Computed values

Within r²SCAN, Rh2TiS4 (space group C2/m) is found to have a shear modulus μ of 58.3 GPa, a Young's modulus E of 147 GPa, a Poisson ratio (ν) of 0.26, a density of 5.34 g/cc, an incompressibility K of 102 GPa and a universal anisotropic index of 0.30.
Zr3Mn8Al (space group Cm) was studied in r²SCAN, where its shear modulus μ equals 63.0 GPa, its Young's modulus E equals 146 GPa, its Poisson ratio (ν) equals 0.16, its density equals 6.41 g/cc, its incompressibility K equals 71.1 GPa and its universal anisotropic index equals 0.14.
Ca₄PdAgAu₂ (space group R3̄m) was studied in r²SCAN, where its shear modulus μ equals 21.2 GPa, its Young's modulus E equals 55.9 GPa, its Poisson ratio (ν) equals 0.32, its density equals 6.85 g/cc, its incompressibility K equals 51.8 GPa and its universal anisotropic index equals 0.08.
Within r2SCAN+rVV10, C10H8Br2CdI2N2 (space group P21/c) is found to have a shear modulus μ of 4.3 GPa, a Young's modulus E of 11.4 GPa, a Poisson ratio (ν) of 0.34, a density of 3.01 g/cc, an incompressibility K of 9.7 GPa and a universal anisotropic index of 8.5.
Within r2SCAN+rVV10, Sr2CuGa (space group R3m) is found to have a shear modulus μ of 10.2 GPa, a Young's modulus E of 26.4 GPa, a Poisson ratio (ν) of 0.30, a density of 3.92 g/cc, an incompressibility K of 20.6 GPa and a universal anisotropic index of 2.0.
Tl₂PuO₂Cl₄ (space group C2/m) was studied in r2SCAN+rVV10, where its shear modulus μ equals 7.8 GPa, its Young's modulus E equals 21.1 GPa, its Poisson ratio (ν) equals 0.35, its density equals 6.20 g/cc, its incompressibility K equals 21.4 GPa and its universal anisotropic index equals 1.7.
Within r²SCAN, Ba₈PtSi₂O₁₄ (space group C2/m) is found to have a shear modulus μ of 37.3 GPa, a Young's modulus E of 97.1 GPa, a Poisson ratio (ν) of 0.30, a density of 6.20 g/cc, an incompressibility K of 80.1 GPa and a universal anisotropic index of 0.50.
Within r2SCAN+rVV10, Ba₂SrSnSe₄ (space group P2/m) is found to have a shear modulus μ of 24.9 GPa, a Young's modulus E of 63.1 GPa, a Poisson ratio (ν) of 0.27, a density of 5.11 g/cc, an incompressibility K of 45.1 GPa and a universal anisotropic index of 1.5.